DFT results

KOsCuP2 in I-4m2, #119 was studied in r²SCAN, where its volume of the conventional unit cell (Z = 2) equals 200.6 Å³.

Nb4MnRu in Amm2 was studied in r²SCAN, where its volume of the conventional unit cell (12 atoms) equals 192.2 Å³ and its volume per atom equals 16.02 Å³.

Within GGA-PBE, Ga5Sb3Bi2 in R3m, #160 is found to have a volume of the conventional unit cell (hexagonal axes) of 941.9 Å³ and a number of formula units Z of 3.

Within LAK, Ni2CuSn in P6_3/mmc, #194 is found to have a volume of the conventional unit cell of 116.7 Å³ and a number of formula units Z of 2.